Computed values

Within r2SCAN meta-GGA, Al3PSb2 (space group P3m1) is found to have a volume of the unit cell (12 atoms) of 315.7 Å³. RhMoSr2O6 (space group R-3) was studied in CHGNet 0.3.0 (machine-learned potential), where its volume of the unit cell (hexagonal axes, 30 atoms) equals 383.3 Å³ and its volume per atom equals 12.78 Å³. BiMgCaCl (space group R-3m) was studied in r2SCAN+D3(BJ), where its volume of the unit cell (hexagonal axes, Z = 6) equals 664.7 Å³. Within r2SCAN meta-GGA, Zn5ScLa6 (space group Cmmm) is found to have a volume of the unit cell of 648.2 Å³ and a number of atoms in the cell of 24. Ge2SbScS5 (space group P3m1) was studied in DFT-LDA, where its volume of the unit cell (Z = 1) equals 180.4 Å³. Within PET-OMat-S (machine-learned potential), AuW2Se4 (space group Fd-3m) is found to have a volume of the unit cell (Z = 8) of 1248 Å³. PtMn2W (space group P4/mmm) was studied in DFT (PBEsol), where its volume of the unit cell (Z = 1) equals 51.71 Å³. Within DFT-LDA, Hg6SeS5 (space group P1) is found to have a volume of the unit cell (Z = 1) of 268.0 Å³. Al2GeSiO7 (space group Cm) was studied in rigid-ion Morse (force field), where its volume of the unit cell (Z = 2) equals 226.4 Å³ and its volume per atom equals 10.29 Å³. Within HSE06 hybrid DFT, Ti2Gd2O5Te2 (space group I4/mmm) is found to have a volume of the unit cell (22 atoms) of 412.5 Å³ and a volume per atom of 18.75 Å³. HfTa2Sr3O9 (space group P-3m1) was studied in r2SCAN meta-GGA, where its volume of the unit cell (15 atoms) equals 200.6 Å³. AlCoSm3S7 (space group P6_3) was studied in r2SCAN meta-GGA, where its volume of the unit cell (24 atoms) equals 510.2 Å³. Within DFT (PBEsol), Ni4AuHf (space group F-43m) is found to have a volume of the unit cell (Z = 4) of 303.2 Å³. Within DFT-LDA, Mg2ZrGeO6 (space group R3) is found to have a volume of the unit cell (hexagonal axes, 30 atoms) of 307.6 Å³. Within r2SCAN+D3(BJ), ZrTaHfSi6 (space group P2) is found to have a volume of the unit cell (9 atoms) of 138.1 Å³. Within r2SCAN meta-GGA, GaAuTb (space group P6_3/mmc) is found to have a volume of the unit cell of 125.1 Å³ and a number of formula units Z of 2.